Compound & Symmetry & Theory & Result \\
\hline
triclinic ZnAl$_2$B$_{28}$ (zinc aluminum boride) & No. 1 & HSE06 + SOC & thermopower S (undoped, T = 600 K) -117 μV K⁻¹; thermopower S (undoped, T = 900 K) -97 μV K⁻¹ \\
BaSn2O3 & C2/c & HSE06 + SOC & thermopower S (undoped, T = 900 K) -62 μV K⁻¹ \\